DFT results

wolframite indium tantalate by QSGW with the vertex → quasiparticle band gap from QSGW including vertex corrections 6.54 eV, minimum direct band gap from QSGW with vertex corrections 6.74 eV
half-Heusler ZrIrAs by QSGW with the vertex → quasiparticle band gap from QSGW including vertex corrections 0.89 eV, minimum direct band gap from QSGW with vertex corrections 0.89 eV